First-principles data

Within r2SCAN+rVV10, a cubic ScSe(100)/orthorhombic Sr₂Ge(100) junction (remark: this method failed a lab check: work of separation) is found to have a work of separation per unit area of 0.55 J/m2.

Ti₂O₃F [Pnnm] was studied in r2SCAN+U, where its net magnetic moment μ equals 0.00 μB per atom.

A disordered solid solution of Bi₁.₇₅Ru₀.₂₅Te₃ [R3̄m] was studied in r2SCAN+rVV10, where its average volume per atom equals 33.4 Å3/atom.

PaIBr [C2/m] was studied in r2SCAN+rVV10, where its Br 4p-band center vs. VBM (occupied states) equals -4.75 eV.

MgPb₃S₂SeTe [I4mm] (uniaxially strained by -0.8% along [110]) was studied in r2SCAN0, where its calculated band gap equals 2.09 eV.

RbVBr₃ [P6₃cm] (for T = 300 K) was studied in r2SCAN+U+rVV10, where its 50% thermal conductivity accumulation frequency equals 76 cm^-1 and its 90% thermal conductivity accumulation frequency equals 228 cm^-1.

Within PBE0, Mg₁₀Si₃O₁₄(OH)₄ [Pnn2] is found to have an elastic modulus C33 of 288 GPa, an elastic modulus C44 of 89.7 GPa and an elastic modulus C66 of 89.3 GPa.

Within r2SCAN+D3(BJ), Fe substituting for Ga (next to 1 Ga and 3 Se) in InGa3Te2Se2 [R3m] (1 in 12) is found to have a total magnetic moment per cell of 4.926 μB and a maximum local spin moment of 3.659 μB.